According to HSE06 hybrid DFT, Ir<sub>2</sub>NiGa (space group P4/mmm, #123) has a cell volume V (Z = 1) of 51.73 Å³.